formula & symmetry & method & remark & elastic constant (C11) [GPa] & elastic constant (C12) [GPa] & elastic constant (C13) [GPa] & elastic constant (C22) [GPa] & elastic constant (C23) [GPa] & elastic constant (C33) [GPa] \\
\hline
Ga8Ge & Fmmm & r2SCAN & elastically unstable & 82.7 & 62.9 & 35.5 & 92.7 & 33.9 & 109 \\
LaY3S6 & P21/m & r2SCAN & - & 124 & 38.2 & 54.0 & 131 & 51.6 & 134 \\